Simulation summary

## In2CrTeO8 (Cmmm)
r²SCAN shifted to the HSE06 gap results
calculated excess of the optical onset over the energy gap: 0.85 eV
photon energy at which the direct absorption coefficient reaches 10 μm⁻¹: 3.56 eV
direct absorption coefficient at 589 nm: 0.00 per μm
η_max of an ideal 0.5 μm thick solar cell (direct transitions only): 2.5 %

## Nb3O2Cl5 (Pnnm)
r2SCAN results
average net Bader charge per Nb atom: 1.83 e
average net Bader charge per O atom: -1.20 e
average net Bader charge per Cl atom: -0.62 e